{"compound": "monoclinic As2PdSr2", "space_group": "C2/m, monoclinic", "method": "r2SCAN+rVV10", "shortest Pd–As bond length [angstrom]": 2.45, "shortest Sr–As bond length [angstrom]": 3.16}